optPBE-vdW run on La3Pd2NiSn3 (P-62m), (10-10) facet, 6.6 Å thick finished: electronic density of states near the Fermi level (within about 0.2 eV) = 0.855 states/eV per atom
TPSS run on RuRh2Pt (I-4m2) finished: electronic density of states near the Fermi level (within about 0.2 eV) = 1.212 states/eV per atom, mean Fermi velocity ⟨v_F⟩ = 4.421 10⁵ m/s
GGA-PBEsol run on Ta2Ti2GeSi (P4mm), fixed Zr2Ti2GeSi cell finished: electronic density of states near the Fermi level (within about 0.2 eV) = 0.725 states/eV per atom
r²SCAN run on CePdGa6 (P4/mmm) (remark: doubtful) finished: electronic density of states near the Fermi level (within about 0.2 eV) = 0.394 states/eV per atom
r²SCAN+SOC run on AuPd2In3 (P4/mmm) finished: electronic density of states near the Fermi level (within about 0.2 eV) = 0.308 states/eV per atom
r²SCAN run on ZrTi2Si6 (C222) finished: electronic density of states near the Fermi level (within about 0.2 eV) = 0.395 states/eV per atom
GGA-PBEsol run on Pd5Ag2As (I4/mmm), -1.5% equibiaxial strain in (110) finished: electronic density of states near the Fermi level (within about 0.2 eV) = 0.488 states/eV per atom, E(ε) − E(0) = 2.618 meV per atom, mean in-plane normal stress in the tension-positive convention = -1.681 GPa
r²SCAN run on La2FeIn (P4/mmm) (remark: doubtful: it relaxed to a cell whose proportions differ from the given one's by over 8%) finished: electronic density of states near the Fermi level (within about 0.2 eV) = 1.085 states/eV per atom, mean Fermi velocity ⟨v_F⟩ = 2.641 10⁵ m/s, spin polarization P close to the Fermi level = -51.56 %, maximum site-projected spin moment = 2.851 μB